HfZrO4 [P21/c] (temperature: 300, mass of: Zr, mass: 178.5) was studied in Boltzmann equation in r²SCAN, with Zr's mass set to 178.5, where its share of κ_lat due to interband phonon tunnelling at 300 K (r2SCAN, Boltzmann equation, mass substitution on one element) equals 3.07 %, its four-phonon contribution to the total scattering rate of heat-carrying phonons at 300 K with one element's mass modified (BTE, r2SCAN) equals 6.5 %, its phonon mean free path at 50% cumulative lattice thermal conductivity at 300 K (BTE, r2SCAN, one element's mass changed) equals 31.5 nm, its κph,a (300 K, r2SCAN BTE, modified mass for one atomic species) equals 17.16 W/(m K), its phonon thermal conductivity along the b axis at T = 300 K from r²SCAN Boltzmann transport calculations with the mass of one atomic species modified equals 15.05 W/(m K) and its r²SCAN Boltzmann transport lattice thermal conductivity κ_lat along c at 300 K with an artificial mass for one element equals 17.47 W/(m K).

Within Boltzmann equation in r²SCAN, with Pt's mass set to 58.7, Ce3Pt3Sb4 [I-43d, cubic] (temperature: 300, mass of: Pt, mass: 58.7) is found to have a share of κ_lat due to interband phonon tunnelling at 300 K (r2SCAN, Boltzmann equation, mass substitution on one element) of 10.08 %, a four-phonon contribution to the total scattering rate of heat-carrying phonons at 300 K with one element's mass modified (BTE, r2SCAN) of 4.8 %, a phonon mean free path at 50% cumulative lattice thermal conductivity at 300 K (BTE, r2SCAN, one element's mass changed) of 45.2 nm, a κph,a (300 K, r2SCAN BTE, modified mass for one atomic species) of 3.46 W/(m K), a phonon thermal conductivity along the b axis at T = 300 K from r²SCAN Boltzmann transport calculations with the mass of one atomic species modified of 3.46 W/(m K) and a r²SCAN Boltzmann transport lattice thermal conductivity κ_lat along c at 300 K with an artificial mass for one element of 3.46 W/(m K).